Calculated properties

At the PBEsol+DMFT level, the (110) surface of Ti<sub>2</sub>ZnAl (P4/mmm) (3.9 Å thin film) shows a Sommerfeld constant of 50.60 mJ/(mol K²).
At the PBEsol+DMFT level, ReMoPAs<sub>3</sub> (Cm) shows a Sommerfeld constant of 7.350 mJ/(mol K²).